Calculated properties

* cubic CaHfF6: DFT-PBEsol cell volume 612.1 Å³, number of atoms in the cell 32
* Y4HfRh5 (space group #123): DFT (r2SCAN) unit cell volume (10 atoms) 193.8 Å³, volume per atom 19.38 Å³
* Ti6Pt7Al16 (space group #225): DFT (r2SCAN) volume of the unit cell (Z = 4) 1798 Å³
* cesium germanium trichloride (CsGeCl3) (space group #36): HSEsol unit cell volume (Z = 4) 680.8 Å³
* B2CSe (space group #122): DFT (LDA) volume of the conventional unit cell 152.0 Å³, number of formula units Z 4, volume per atom 9.500 Å³
* diamond-cubic germanium: DFT-PBEsol volume of the unit cell (8 atoms) 183.2 Å³, volume per atom 22.90 Å³
* NiAs-type nickel(II) telluride (space group #194): CHGNet 0.3.0 (machine-learned potential) unit cell volume (Z = 2) 73.73 Å³, volume per atom 18.43 Å³
* Mg2Sb3(BF4)4F9 (space group P3): r2SCAN+rVV10 cell volume 429.1 Å³, number of formula units Z 1, volume per atom 12.62 Å³
* Nb5Pb3 (space group #65): HISS unit cell volume 317.3 Å³, number of atoms in the cell 16, volume per atom 19.83 Å³
* pyrite-type stannic oxide (space group #205): rigid-ion Morse (force field) cell volume (Z = 4) 133.3 Å³
* antifluorite Mg2Ge (space group Fm-3m): DFT-PBE volume of the unit cell (12 atoms) 276.1 Å³, volume per atom 23.01 Å³
* Zr2WReS8 (space group Pmm2): rev-vdW-DF2 unit cell volume 236.2 Å³, number of atoms in the cell 12
* In2GaP3 (space group #44): SevenNet-0 (machine-learned potential) unit cell volume (12 atoms) 293.2 Å³
* MoPd3 (space group #194): DFT (r2SCAN) cell volume (8 atoms) 118.9 Å³, volume per atom 14.87 Å³
* Ga3AlPSb3 (space group R3m): PET-OMAD-S (machine-learned potential) cell volume V (hexagonal axes) 634.9 Å³, number of formula units Z 3, volume per atom 26.45 Å³
* BeMg2ZnTe4 (space group #111): DFT (r2SCAN) volume of the conventional unit cell 235.9 Å³, number of formula units Z 1
* RbCo2As2 (space group #139): DFT (r2SCAN) volume of the unit cell 201.8 Å³, number of formula units Z 2, volume per atom 20.18 Å³
* SrNi2O5 (space group #2): r2SCAN+U unit-cell volume (16 atoms) 191.8 Å³
* Ge4Sn2STe5 (space group #8): DFT (r2SCAN) (remark: doubtful) volume of the conventional unit cell 683.6 Å³, number of atoms in the cell 24
* ScTaC2 (space group #166): PET-OMat-S (machine-learned potential) cell volume V (hexagonal axes) 141.4 Å³, number of atoms in the cell 12, volume per atom 11.78 Å³
* V3Cr2W7 (space group #71): hybrid DFT (HSE06) unit cell volume 343.4 Å³, number of atoms in the cell 24, volume per atom 14.31 Å³
* Mn3GeC (space group Pm-3m): DFT-PBE volume of the unit cell 54.42 Å³, number of formula units Z 1
* Nb2Al2C (space group #164): DFT (r2SCAN) unit-cell volume (5 atoms) 75.55 Å³
* ZrNbRu2Si2 (space group #6): DFT-PBEsol unit cell volume (18 atoms) 270.6 Å³